DFT results

With DFT-r2SCAN, we obtain for rhombohedral Mg2SnS (R-3m, rhombohedral) an energy above the ground-state hull of 80 meV atom⁻¹, an atomization energy per atom of 3.27 eV per atom, a density of states at the Fermi level of 0.12 per eV per atom, a band value of the electronic specific heat coefficient of 1.16 mJ/(mol K²), a density of 3.94 g/cc and a formation energy per atom including spin-orbit coupling of -0.856 eV per atom.
With DFT-r2SCAN, we obtain for cubic ScCuZnIn (F-43m, cubic) an energy above the ground-state hull of 65 meV atom⁻¹, an atomization energy per atom of 3.27 eV per atom, a density of states at the Fermi level of 0.29 per eV per atom, a band value of the electronic specific heat coefficient of 2.76 mJ/(mol K²) and a density of 7.10 g/cc.
Calculations on orthorhombic Ni2Rh (Cmcm, orthorhombic) with DFT-r2SCAN yield an energy above the ground-state hull of 8 meV atom⁻¹, an atomization energy per atom of 4.91 eV per atom, a density of states at the Fermi level of 0.84 per eV per atom, a band value of the electronic specific heat coefficient of 5.91 mJ/(mol K²) and a density of 10.28 g/cc.
With DFT-r2SCAN, we obtain for tetragonal YRuCuSi2 (I-4m2, tetragonal) an energy above the ground-state hull of 84 meV atom⁻¹, an atomization energy per atom of 5.45 eV per atom, a density of states at the Fermi level of 0.44 per eV per atom, a band value of the electronic specific heat coefficient of 5.15 mJ/(mol K²) and a density of 6.45 g/cc.
With DFT-r2SCAN, we obtain for monoclinic Co3Ir5 (C2/c, monoclinic) an energy above the ground-state hull of 42 meV atom⁻¹, an atomization energy per atom of 6.18 eV per atom, a density of states at the Fermi level of 0.89 per eV per atom, a band value of the electronic specific heat coefficient of 16.80 mJ/(mol K²), a density of 17.97 g/cc and a formation energy per atom including spin-orbit coupling of 0.036 eV per atom.
With r2SCAN+rVV10, we obtain for rhombohedral Sn2Te3 (R-3m, rhombohedral) an energy above the ground-state hull of 0.0 meV atom⁻¹, an atomization energy per atom of 3.12 eV per atom, a density of states at the Fermi level of 0.45 per eV per atom, a band value of the electronic specific heat coefficient of 5.30 mJ/(mol K²), a density of 6.50 g/cc and a formation energy per atom including spin-orbit coupling of -0.230 eV per atom.
With DFT-r2SCAN, we obtain for tetragonal Ag2Au2Sb (P4/mbm, tetragonal) an energy above the ground-state hull of 98 meV atom⁻¹, an atomization energy per atom of 3.00 eV per atom, a density of states at the Fermi level of 0.33 per eV per atom, a band value of the electronic specific heat coefficient of 3.85 mJ/(mol K²), a density of 12.28 g/cc and a formation energy per atom including spin-orbit coupling of 0.034 eV per atom.
With DFT-r2SCAN, we obtain for hexagonal MgNi6Sn6 (P6/mmm, hexagonal) an energy above the ground-state hull of 91 meV atom⁻¹, an atomization energy per atom of 3.92 eV per atom, a density of states at the Fermi level of 0.50 per eV per atom, a band value of the electronic specific heat coefficient of 15.2 mJ/(mol K²), a density of 8.58 g/cc and a formation energy per atom including spin-orbit coupling of -0.132 eV per atom.
Calculations on SrPd2Zn4 (P42/mnm) with DFT-r2SCAN yield an energy above the ground-state hull of 6 meV atom⁻¹, an atomization energy per atom of 2.77 eV per atom, a density of states at the Fermi level of 0.30 per eV per atom, a band value of the electronic specific heat coefficient of 4.97 mJ/(mol K²) and a density of 7.57 g/cc.
Calculations on triclinic Sr2CoPtO6 (P-1, triclinic) with r2SCAN+U yield an energy above the ground-state hull of 28 meV atom⁻¹, a density of states at the Fermi level of 0.42 per eV per atom, a band value of the electronic specific heat coefficient of 10.0 mJ/(mol K²), a density of 7.19 g/cc and a formation energy per atom including spin-orbit coupling of -1.869 eV per atom.
With DFT-r2SCAN, we obtain for monoclinic Hf8MnNi2 (C2/m, monoclinic) an energy above the ground-state hull of 85 meV atom⁻¹, an atomization energy per atom of 5.89 eV per atom, a density of states at the Fermi level of 0.37 per eV per atom, a band value of the electronic specific heat coefficient of 9.7 mJ/(mol K²), a density of 12.78 g/cc and a formation energy per atom including spin-orbit coupling of -0.127 eV per atom.
Calculations on hexagonal La6IrGe2 (P-62m, hexagonal) with DFT-r2SCAN yield an energy above the ground-state hull of 66 meV atom⁻¹, an atomization energy per atom of 4.97 eV per atom, a density of states at the Fermi level of 1.24 per eV per atom, a band value of the electronic specific heat coefficient of 26.28 mJ/(mol K²), a density of 7.51 g/cc and a formation energy per atom including spin-orbit coupling of -0.697 eV per atom.
Calculations on Sc5Ni4Cu (P4/mmm) with DFT-r2SCAN yield an energy above the ground-state hull of 1 meV atom⁻¹, an atomization energy per atom of 4.69 eV per atom, a density of states at the Fermi level of 0.69 per eV per atom, a band value of the electronic specific heat coefficient of 16.4 mJ/(mol K²) and a density of 5.48 g/cc.
With DFT-r2SCAN, we obtain for TiTaAlC (P-6m2) an energy above the ground-state hull of 0.0 meV atom⁻¹, an atomization energy per atom of 6.70 eV per atom, a density of states at the Fermi level of 0.33 per eV per atom, a band value of the electronic specific heat coefficient of 3.12 mJ/(mol K²), a density of 7.94 g/cc and a formation energy per atom including spin-orbit coupling of -0.734 eV per atom.
Calculations on Yb2Zn17 (R-3m) with DFT-r2SCAN yield an energy above the ground-state hull of 0.0 meV atom⁻¹, an atomization energy per atom of 1.77 eV per atom, a density of states at the Fermi level of 0.45 per eV per atom, a band value of the electronic specific heat coefficient of 20.3 mJ/(mol K²), a density of 8.21 g/cc and a formation energy per atom including spin-orbit coupling of -0.243 eV per atom.
With DFT-r2SCAN, we obtain for monoclinic La3NiGe3 (C2/m, monoclinic) an energy above the ground-state hull of 55 meV atom⁻¹, an atomization energy per atom of 4.85 eV per atom, a density of states at the Fermi level of 0.50 per eV per atom, a band value of the electronic specific heat coefficient of 8.19 mJ/(mol K²) and a density of 6.81 g/cc.
Calculations on tetragonal Y5Co2Bi (I4/mcm, tetragonal) with DFT-r2SCAN yield an energy above the ground-state hull of 55 meV atom⁻¹, an atomization energy per atom of 4.35 eV per atom, a density of states at the Fermi level of 0.51 per eV per atom, a band value of the electronic specific heat coefficient of 9.68 mJ/(mol K²), a density of 6.32 g/cc and a formation energy per atom including spin-orbit coupling of -0.301 eV per atom.
Calculations on BaNi2Ir (R-3m) with DFT-r2SCAN yield an energy above the ground-state hull of 26 meV atom⁻¹, an atomization energy per atom of 4.75 eV per atom, a density of states at the Fermi level of 1.25 per eV per atom, a band value of the electronic specific heat coefficient of 11.76 mJ/(mol K²), a density of 8.95 g/cc and a formation energy per atom including spin-orbit coupling of -0.139 eV per atom.
Calculations on rhombohedral K4ThPu3Se8 (R-3m, rhombohedral) with r2SCAN+rVV10 yield an energy above the ground-state hull of 0.0 meV atom⁻¹, an atomization energy per atom of 4.53 eV per atom, a density of states at the Fermi level of 0.59 per eV per atom, a band value of the electronic specific heat coefficient of 22.2 mJ/(mol K²), a density of 5.98 g/cc and a formation energy per atom including spin-orbit coupling of -1.830 eV per atom.
Calculations on orthorhombic YNi5Si3 (Pnma, orthorhombic) with DFT-r2SCAN yield an energy above the ground-state hull of 0.0 meV atom⁻¹, an atomization energy per atom of 5.31 eV per atom, a density of states at the Fermi level of 0.44 per eV per atom, a band value of the electronic specific heat coefficient of 9.36 mJ/(mol K²) and a density of 6.73 g/cc.
Calculations on BaGa (Pnma) with DFT-r2SCAN yield an energy above the ground-state hull of 33 meV atom⁻¹, an atomization energy per atom of 2.89 eV per atom, a density of states at the Fermi level of 0.42 per eV per atom, a band value of the electronic specific heat coefficient of 1.98 mJ/(mol K²) and a density of 4.90 g/cc.
Calculations on monoclinic AgGe5Te6 (C2/m, monoclinic) with r2SCAN+rVV10 yield an energy above the ground-state hull of 35 meV atom⁻¹, an atomization energy per atom of 3.24 eV per atom, a density of states at the Fermi level of 0.42 per eV per atom, a band value of the electronic specific heat coefficient of 11.8 mJ/(mol K²), a density of 6.67 g/cc and a formation energy per atom including spin-orbit coupling of -0.026 eV per atom.
With r2SCAN+rVV10, we obtain for monoclinic Sn4SbTeSe2 (P2/m, monoclinic) an energy above the ground-state hull of 62 meV atom⁻¹, an atomization energy per atom of 3.32 eV per atom, a density of states at the Fermi level of 0.38 per eV per atom, a band value of the electronic specific heat coefficient of 7.12 mJ/(mol K²), a density of 6.51 g/cc and a formation energy per atom including spin-orbit coupling of -0.244 eV per atom.
With r2SCAN+rVV10, we obtain for rhombohedral Sn3Sb8 (R-3m, rhombohedral) an energy above the ground-state hull of 13 meV atom⁻¹, an atomization energy per atom of 2.97 eV per atom, a density of states at the Fermi level of 0.20 per eV per atom, a band value of the electronic specific heat coefficient of 5.1 mJ/(mol K²), a density of 6.77 g/cc and a formation energy per atom including spin-orbit coupling of 0.007 eV per atom.